## tetragonal Ga3LiCa in I-4m2, No. 119
HSE06 hybrid DFT results
unit-cell volume (10 atoms): 197.3 Å³

## rhombohedral Al3InSb3As in R3m, No. 160
SCAN+rVV10 results
unit-cell volume (hexagonal axes, 24 atoms): 689.5 Å³

## cubic Mg5Eu in F-43m, No. 216
r2SCAN meta-GGA results
unit-cell volume: 625.6 Å³
number of formula units Z: 4

## Nb6IrSn in Pm-3
DFT-LDA results
unit-cell volume (8 atoms): 136.5 Å³